compound  symmetry  system  method  result
In₅Se₆ (indium selenide)  C2/m, no. 12  Cd dopant on an In site (site 2 of 3), 1 in every 15 substituted  DFT-r2SCAN  density of states within about 0.4 eV of the Fermi level 0.224 states/eV per atom
intermetallic Y₄AgAuMg₂  P4/mmm, no. 123  1/1 SL  DFT-PBEsol  formation energy -0.3 eV/atom
intermetallic Mn₄FeIr₃  I4/mmm, no. 139  -  DFT (LDA)  net magnetic moment 1.8 μB/atom
InGa6N5As2  R3m  -  DFT-PBEsol  formation energy -0.3 eV/atom